ZrThO4 (P21/c) was studied in r²SCAN, where its volume of the conventional unit cell equals 316.1 Å³ and its number of atoms in the cell equals 24. Within PET-OMat-S (machine-learned potential), Ga2BaTe4 (Cccm) is found to have a cell volume V (28 atoms) of 1032 Å³ and a volume per atom of 36.87 Å³. Within PET-OMAD-S (machine-learned potential), GaAlBAs2P (C2) is found to have a unit-cell volume of 445.8 Å³ and a number of formula units Z of 4. CuBS2 (I-42d) was studied in GGA-PBEsol, where its volume of the unit cell equals 220.5 Å³, its number of atoms in the cell equals 16 and its volume per atom equals 13.78 Å³. Within HSE06+D3, CaSrSe2S2 (F222) is found to have a unit cell volume of 554.9 Å³ and a number of formula units Z of 4. Cd6SeSTe4 (P3) was studied in PET-OMat-S+D3(BJ) (machine-learned potential), where its volume of the unit cell equals 383.2 Å³ and its number of atoms in the cell equals 12. HfCo2SiGe (Pbcm) was studied in GGA-PBE, where its unit cell volume (20 atoms) equals 271.2 Å³. Cu2Sb (dicopper antimonide) (P4/nmm) was studied in r²SCAN, where its volume of the conventional unit cell equals 96.84 Å³ and its number of formula units Z equals 2. Within r²SCAN, Cr3Cu2S5 (P6/mmm) is found to have a unit cell volume (Z = 1) of 222.3 Å³. Within PET-OMat-S (machine-learned potential), Ni4Pt2FeMn (Pmm2) is found to have a volume of the conventional unit cell of 100.3 Å³ and a number of formula units Z of 1. Within r²SCAN, RuZn7Cd24O32 (Cm) is found to have a unit cell volume (Z = 2) of 1942 Å³. Within PET-MAD-S 1.6+D3(BJ) (machine-learned potential), AuC2N3 (Cmcm) is found to have a unit cell volume of 325.7 Å³ and a number of atoms in the cell of 24. Sc4ZnC2Bi (P-6m2) was studied in r²SCAN, where its conventional cell volume equals 144.6 Å³, its number of formula units Z equals 1 and its volume per atom equals 18.07 Å³. GeSnS2Te2 (C2/m) was studied in rev-vdW-DF2, where its cell volume equals 307.1 Å³ and its number of atoms in the cell equals 12. Within r²SCAN, CoFeCrSi (F-43m) (remark: doubtful) is found to have a unit-cell volume (Z = 4) of 180.3 Å³. Within r²SCAN+U, RhNi2Cu3O6 (C2/m) is found to have a cell volume (Z = 2) of 265.7 Å³. NiSc (Pm-3m) was studied in r²SCAN, where its unit cell volume equals 31.14 Å³ and its number of formula units Z equals 1. Within GGA-PBEsol, In2LaTlCl6 (R3) is found to have a cell volume V (hexagonal axes, Z = 3) of 1008 Å³. Within PET-OMat-S (machine-learned potential), CaCO3 (calcium carbonate) (R32) is found to have a unit cell volume (hexagonal axes, Z = 3) of 193.1 Å³. Nb4Ru4CN3 (I4mm) was studied in r²SCAN+rVV10, where its unit cell volume (24 atoms) equals 286.9 Å³ and its volume per atom equals 11.95 Å³. Within r²SCAN, ScInO3 (R3m) is found to have a cell volume V (hexagonal axes, Z = 3) of 193.6 Å³. BiBe2Br (P3m1) was studied in PBE+D3(BJ), where its volume of the conventional unit cell equals 90.94 Å³ and its number of formula units Z equals 1. CaSi4O9 (P21/c) was studied in r²SCAN, where its unit cell volume (56 atoms) equals 788.5 Å³. CoNi3 (P63/mmc) was studied in r²SCAN, where its unit cell volume equals 84.72 Å³ and its number of formula units Z equals 2. Sn2SiGeO8 (I-4m2) was studied in GGA-PBEsol, where its unit-cell volume equals 266.7 Å³, its number of formula units Z equals 2 and its volume per atom equals 11.11 Å³. Within GGA-PBE, titanite-type TaAlCaO5 is found to have a volume of the unit cell of 415.7 Å³ and a number of formula units Z of 4. Within PET-OMAD-S (machine-learned potential), Sn7Pt3 (Im-3m) is found to have a unit-cell volume (Z = 4) of 881.9 Å³. Within r²SCAN, Pb4SSe3 (Imma) (remark: doubtful: the cells may differ in a second way, such as a distortion that only some of them made, so their differences needn't come from the stated change) is found to have a unit cell volume (32 atoms) of 913.6 Å³ and a volume per atom of 28.55 Å³. Within GGA-PBEsol, tau-boride Al3Co20B6 is found to have a unit-cell volume of 1101 Å³, a number of atoms in the cell of 116 and a volume per atom of 9.490 Å³. Within SevenNet-l3i5 (machine-learned potential), MoV5C4 (P4/m) is found to have a cell volume V (10 atoms) of 95.69 Å³. MoWTaP3 (P-6) was studied in PET-OMAD-S (machine-learned potential), where its cell volume V (6 atoms) equals 87.40 Å³. InAlSb2 (P3m1) was studied in PET-MAD-S 1.6 (machine-learned potential), where its unit-cell volume (4 atoms) equals 128.6 Å³ and its volume per atom equals 32.14 Å³.